DFT results

| formula | symmetry | theory | DOS(EF) [per eV per atom] |
|---|---|---|---|
| Y₂RuPt₃Al₄ | P4̄m2 | r²SCAN | 0.49 |
| La₄ZrAs₅ | I4 | r2SCAN+rVV10 | 0.24 |